Calculated properties

Compound	Space group	experiment	Method	Remark	E_form [eV per atom]
Sr2Rh3PtSb4	P-4m2	-	DFT-r2SCAN	-	-0.79
ZnAl2SnAs4	I-42m	-	PET-OMat-S (machine-learned potential)	-	-0.33
ScWP₂	P1, No. 1	-	r2SCAN+rVV10	-	-0.99
Al₂SnO₅	P2/m, No. 10	-	DFT-r2SCAN	-	-2.58
LaNiHf2N4	Cmcm	-	DFT-r2SCAN	-	-1.52
Ti₂Cu₃Ag	P6̄m2, No. 187	-	MS1	-	-0.07
MnNi₇	Fm3̄m, No. 225	-	DFT-r2SCAN	-	-0.08
VW₃Se₇Te	P3m1, No. 156	-	SCAN	doubtful: it includes the strain energy of another functional's geometry	-0.52
Nb3PdAu	I4mm	-	DFT-r2SCAN	-	-0.24
CuSiPS	R3m, No. 160	-	HSE06+D3	-	-0.42
BaRh3B2	P6/mmm	-	DFT-r2SCAN	-	-0.48
Sr₂P₂O₂S₃	C2/m, No. 12	-	DFT-HSE06	-	-1.51
Cu₂NbAs₂	P3̄m1, No. 164	-	r2SCAN+D3(BJ)+SOC	-	-0.16
Pt₉CdIn₂	P3̄m1, No. 164	-	DFT-HSE06	-	-0.44
HoAl	Pbcm, No. 57	-	DFT-r2SCAN	-	-0.48
Ba₂Pt₇Zn₁₂	P6̄, No. 174	-	DFT-r2SCAN	-	-0.57
Cd₄(NO₃)F₇	Pcca, No. 54	-	HSE06+D3	-	-1.75
TiTaInC	P6₃mc, No. 186	-	PET-OMat-S (machine-learned potential)	-	-0.60
GaO	Pnnm	-	DFT-r2SCAN	-	-1.73
SrBi₃CuS₆	Pmc2₁, No. 26	-	DFT-r2SCAN	-	-0.78
LaSn₂	I4₁/amd, No. 141	-	DFT-HSE06	-	-0.62
Hg₃Zn₅S₅Se₃	P3m1, No. 156	-	SOGGA	-	-0.47
LuAu2	I4/mmm	-	SCAN	-	-1.05
Cs₂KMoBrCl₅	I4mm, No. 107	-	optPBE-vdW	-	-1.79
Cs₃Ag₂CdBr₉	P3̄m1, No. 164	-	r2SCAN+rVV10	-	-1.21
gadolinium dicarbide (GdC₂)	C2/m, No. 12	GdC2 (I4/mmm): formation enthalpy = -25 kcal/mol (298 K)	DFT-r2SCAN	-	-0.40
YAuCd	P4/mmm	-	DFT (LDA)	doubtful: it includes the strain energy of another functional's geometry	-0.55
H₂TeAsF₅	P2₁, No. 4	-	MS2	doubtful: it includes the strain energy of another functional's geometry	-1.41
Ti₂SnSe₆	P3̄m1, No. 164	-	rVV10	-	-0.79
samarium hydroxide sulfate (Sm(SO₄)(OH))	P2₁/c, No. 14	-	DFT-r2SCAN	-	-2.29
SrPtZnGa₂	I4̄m2, No. 119	-	DFT-r2SCAN	-	-0.63
C₁₀H₁₈Al₂N₂O₁₂	C2, No. 5	-	r2SCAN+rVV10	-	-0.93